{"formula": "YFe2Zn", "sg": "R3m", "xc": "HISS", "remark": "doubtful: it relaxed to a cell whose proportions differ from the given one's by over 8%", "cell volume (hexagonal axes, Z = 3) [Å³]": 226.9}
{"formula": "CH4N2S", "sg": "Pmc21", "xc": "r2SCAN+D3(BJ)", "unit cell volume [Å³]": 338.8, "number of formula units Z": 4, "volume per atom [Å³]": 10.59}
{"formula": "SnZrSr₂O₆", "sg": "P4mm", "xc": "rigid-ion Morse (force field)", "volume of the unit cell [Å³]": 139.5, "number of formula units Z": 1}
{"formula": "LiYbCd", "sg": "P-6m2", "xc": "PBEsol", "cell volume [Å³]": 216.8, "number of formula units Z": 3, "volume per atom [Å³]": 24.08}
{"formula": "Hf2Zr3NbN6", "sg": "P3m1", "xc": "PET-OMat-S (machine-learned potential)", "unit cell volume [Å³]": 141.2, "number of formula units Z": 1, "volume per atom [Å³]": 11.77}
{"formula": "GaRu₃SiP", "sg": "P2₁2₁2₁", "xc": "r2SCAN", "cell volume [Å³]": 323.8, "number of atoms in the cell": 24, "volume per atom [Å³]": 13.49}
{"formula": "Ti₂S", "sg": "P3̄m1", "xc": "r2SCAN-L", "cell volume V (3 atoms) [Å³]": 48.47, "volume per atom [Å³]": 16.16}
{"formula": "Al₅Cu₃Y₄", "sg": "P2/m", "xc": "r2SCAN", "cell volume V [Å³]": 225.8, "number of atoms in the cell": 12}
{"formula": "Ti₂Eu₃O₇", "sg": "I4/mmm", "xc": "r2SCAN", "unit cell volume (24 atoms) [Å³]": 304.3, "volume per atom [Å³]": 12.68}
{"formula": "CuAl", "sg": "Pm", "xc": "LDA", "cell volume [Å³]": 103.0, "number of atoms in the cell": 8}
{"formula": "NbCo₂Ge₂", "sg": "I4/mmm", "xc": "PBEsol", "cell volume [Å³]": 135.4, "number of atoms in the cell": 10}
{"formula": "HgZn4SSe4", "sg": "I-4m2", "xc": "PET-OMAD-S+D3(BJ) (machine-learned potential)", "unit cell volume [Å³]": 442.7, "number of atoms in the cell": 20}
{"formula": "NiCo₃Ti₈", "sg": "C2/m", "xc": "MACE-MPA-0 (machine-learned potential)", "conventional cell volume (Z = 2) [Å³]": 347.5, "volume per atom [Å³]": 14.48}
{"formula": "Ca2ZnN2", "sg": "I4/mmm", "xc": "PBEsol", "cell volume V [Å³]": 157.0, "number of atoms in the cell": 10}
{"formula": "KNa2GaH6", "sg": "Fm-3m", "xc": "PBEsol+D3(BJ)", "volume of the unit cell (40 atoms) [Å³]": 543.5}
{"formula": "Pd₂LaSi₂", "sg": "I4/mmm", "xc": "LDA", "volume of the conventional unit cell (10 atoms) [Å³]": 174.9, "volume per atom [Å³]": 17.49}